Ce2O3 (P-3m1), on the r2SCAN+U structure / r2SCAN+U with independent particles and HSE06's gap, where absorption reaches 1 per μm / computed Eg,opt: 2.99 eV; vs measured: band gap 2.4 eV
Ag7AsS6 (P213), on the r2SCAN structure / r2SCAN with independent particles and HSE06's gap, where absorption reaches 1 per μm / computed Eg,opt: 1.52 eV